First-principles data

formula; space group; functional; result
RuCo11; Pmm2; DFT-PBE; unit cell volume (Z = 1) 133.9 Å³
Ca4PdO6; R-3c; SevenNet-l3i5+D3(BJ) (machine-learned potential); volume of the conventional unit cell (hexagonal axes, Z = 6) 836.8 Å³
Ti5Nb2B12; Immm; DFT (r2SCAN); volume of the conventional unit cell (Z = 2) 347.3 Å³
NbAu5; Cmmm; optB86b-vdW; "unit cell volume 210.9 Å³; number of formula units Z 2"
PdHfO4; Pca21; DFT (r2SCAN); "cell volume V 785.5 Å³; number of formula units Z 12"
Ho5Si3C; P63/mcm; DFT (r2SCAN); "volume of the conventional unit cell 388.3 Å³; number of formula units Z 2"
KNiO2; C2/m; r2SCAN+rVV10; "conventional cell volume (8 atoms) 92.08 Å³; volume per atom 11.51 Å³"
Ga3TeSe2; Cm; PET-OMAD-S+D3(BJ) (machine-learned potential); "unit cell volume (24 atoms) 591.0 Å³; volume per atom 24.63 Å³"
Bi4SeS5; P21/m; DFT (r2SCAN); "volume of the unit cell 531.9 Å³; number of atoms in the cell 20; volume per atom 26.60 Å³"
NbSi2O6; P-31m; mBEEF; unit-cell volume (9 atoms) 81.89 Å³
Cu8GaAl7O16; R-3m; B3LYP; conventional cell volume (hexagonal axes, 96 atoms) 993.6 Å³
NbMo5PtAg; Pmm2; optB88-vdW; "unit cell volume (Z = 1) 129.9 Å³; volume per atom 16.24 Å³"
FrRb2SbTe4; I-42m; PET-MAD-S 1.6 (machine-learned potential); unit-cell volume (Z = 2) 733.1 Å³
dihafnium nitride; I41/amd; HSE12s; "unit cell volume 186.8 Å³; number of formula units Z 4"
TaTiSiGe; Pm; LAK; volume of the conventional unit cell (8 atoms) 127.2 Å³
Sr2CrZrO6; I4/m; hybrid DFT (HSE06); "cell volume V 247.6 Å³; number of formula units Z 2"
CsTb5S8; C2/m; r2SCAN+rVV10; "unit cell volume 760.8 Å³; number of atoms in the cell 28; volume per atom 27.17 Å³"
Ag4InGaO8; I-4; DFT (r2SCAN); "conventional cell volume 327.9 Å³; number of atoms in the cell 28"
CrGa; P4/nmm; DFT (r2SCAN); unit cell volume (4 atoms) 51.72 Å³
LuAsO4; P4/nbm; DFT-PBEsol; "conventional cell volume 133.3 Å³; number of formula units Z 2"
Ga4As3P; P-43m; GFN1-xTB (tight binding); "conventional cell volume 188.9 Å³; number of formula units Z 1"
Cs2LiAsO4; Cmc21; DFT (r2SCAN); "cell volume 601.3 Å³; number of formula units Z 4; volume per atom 18.79 Å³"
bismuth scandium oxide; R3c; MACE-MPA-0 (machine-learned potential); "volume of the unit cell (hexagonal axes, Z = 6) 427.4 Å³; volume per atom 14.25 Å³"
Mn3Fe3Sn2N2; P-4m2; PET-OMat-S (machine-learned potential); "unit-cell volume 121.4 Å³; number of atoms in the cell 10; volume per atom 12.14 Å³"
BaAgIn2Pb; I4mm; DFT (r2SCAN); conventional cell volume (Z = 2) 294.1 Å³
rutile GeO2; P42/mnm; DFT-PBEsol; "volume of the unit cell 56.63 Å³; number of formula units Z 2"
Nb4Ni5Sn5; I-4; DFT (r2SCAN); "unit cell volume 521.1 Å³; number of atoms in the cell 28"
BaTiN2; P4/nmm; DFT-PBEsol; "volume of the unit cell 125.1 Å³; number of atoms in the cell 8"
LiIrSe2; P-3m1; DFT (r2SCAN); "volume of the conventional unit cell 72.53 Å³; number of atoms in the cell 4"
Si2GeSn; P-4m2; PET-OMAD-S (machine-learned potential); "unit cell volume 95.84 Å³; number of atoms in the cell 4"
CaHgIn; P63/mmc; DFT (r2SCAN); "unit-cell volume 154.4 Å³; number of atoms in the cell 6"
Rb4Cu6O5; P31m; r2SCAN+U; "volume of the unit cell (15 atoms) 325.2 Å³; volume per atom 21.68 Å³"